Computed values

## Er2O11Te4 in C2/c
HSE06 results
remark: 4f levels left out
calculated least direct gap: 4.71 eV
calculated band gap with spin-orbit coupling: 4.59 eV
calculated least direct gap with spin-orbit coupling: 4.68 eV